DFT results

* Y3Ir2PdIn2Sn in Amm2, No. 38, (010) face, half a layer of YPdSn termination above In: r2SCAN work function 3.86 eV
* HoVB4 in Pbam, No. 55, (010) face: r2SCAN work function 4.28 eV